Computed values

DFT (r2SCAN) predicts that monoclinic PtSb (P2<sub>1</sub>/m, no. 11) has a color coordinate L* of 82, an a* value of -1, a CIELAB b* of 2 and a CIE 1976 a,b chroma of 2.